Calculated properties

SnGe4Se2Te3 (R3m) by PET-MAD-S 1.6 (machine-learned potential) (remark: doubtful: it relaxed to a cell whose proportions differ from the given one's by over 8%) -> unit-cell volume (hexagonal axes) 815.6 Å³, number of atoms in the cell 30, volume per atom 27.19 Å³
monoclinic MnFe₂CoPt₂ (P2/m, No. 10) by GGA-PBE -> unit cell volume (Z = 1) 81.34 Å³
trigonal GeMo₂Te₄Cl₂ (P3̄m1, No. 164) by rev-vdW-DF2 -> unit cell volume (9 atoms) 230.9 Å³
TiNbMoSi (P4mm) by AM05 -> unit-cell volume 61.10 Å³, number of formula units Z 1, volume per atom 15.27 Å³